Task: estimate the r2SCAN+U result for barium iron rhodium oxide (Ba3FeRhO6) (space group R-3c) (temperature: 300 K).
Answer: a-axis κph within one 100 nm crystallite 2.5 W m⁻¹ K⁻¹, single-grain lattice thermal conductivity κl (b axis, 100 nm grain) 2.5 W m⁻¹ K⁻¹ and intragrain lattice thermal conductivity along c for a grain size of 100 nm 5.6 W m⁻¹ K⁻¹

Q: What does r2SCAN give for copper tin iridium sulfide (CuSnIrS4) (space group Imma) (temperature: 600 K)?
A: The a-axis κph within one 100 nm crystallite is 2.0 W m⁻¹ K⁻¹, the single-grain lattice thermal conductivity κl (b axis, 100 nm grain) is 2.5 W m⁻¹ K⁻¹ and the intragrain lattice thermal conductivity along c for a grain size of 100 nm is 2.1 W m⁻¹ K⁻¹.

Q: What does r2SCAN give for gadolinium molybdenum nitride (GdMoN3) (space group C2/c) (temperature: 600 K)?
A: The a-axis κph within one 100 nm crystallite is 1.9 W m⁻¹ K⁻¹, the single-grain lattice thermal conductivity κl (b axis, 100 nm grain) is 1.6 W m⁻¹ K⁻¹ and the intragrain lattice thermal conductivity along c for a grain size of 100 nm is 2.9 W m⁻¹ K⁻¹.

Task: estimate the r2SCAN+rVV10 result for rubidium silver telluride (RbAgTe) (space group P63/mmc) (temperature: 300 K).
Answer: a-axis κph within one 100 nm crystallite 1.3 W m⁻¹ K⁻¹, single-grain lattice thermal conductivity κl (b axis, 100 nm grain) 1.3 W m⁻¹ K⁻¹ and intragrain lattice thermal conductivity along c for a grain size of 100 nm 0.60 W m⁻¹ K⁻¹

Q: What does r2SCAN give for GaSb3(PO4)6 (space group R3) (temperature: 300 K)?
A: The a-axis κph within one 100 nm crystallite is 1.8 W m⁻¹ K⁻¹, the single-grain lattice thermal conductivity κl (b axis, 100 nm grain) is 1.8 W m⁻¹ K⁻¹ and the intragrain lattice thermal conductivity along c for a grain size of 100 nm is 1.7 W m⁻¹ K⁻¹.

Task: estimate the r2SCAN+U result for SrCaCrF7 (space group Pnma) (at 300 K).
Answer: a-axis κph within one 100 nm crystallite 1.2 W m⁻¹ K⁻¹, single-grain lattice thermal conductivity κl (b axis, 100 nm grain) 1.2 W m⁻¹ K⁻¹ and intragrain lattice thermal conductivity along c for a grain size of 100 nm 1.4 W m⁻¹ K⁻¹

Q: What does r2SCAN give for gallium niobate (space group Pnc2) (temperature: 600 K)?
A: The a-axis κph within one 100 nm crystallite is 3.1 W m⁻¹ K⁻¹, the single-grain lattice thermal conductivity κl (b axis, 100 nm grain) is 2.8 W m⁻¹ K⁻¹ and the intragrain lattice thermal conductivity along c for a grain size of 100 nm is 2.0 W m⁻¹ K⁻¹.

Q: What does r2SCAN give for silver chromium zirconium sulfide (AgCrZrS4) (space group Imma) (temperature: 300 K)?
A: The a-axis κph within one 100 nm crystallite is 1.8 W m⁻¹ K⁻¹, the single-grain lattice thermal conductivity κl (b axis, 100 nm grain) is 2.0 W m⁻¹ K⁻¹ and the intragrain lattice thermal conductivity along c for a grain size of 100 nm is 1.0 W m⁻¹ K⁻¹.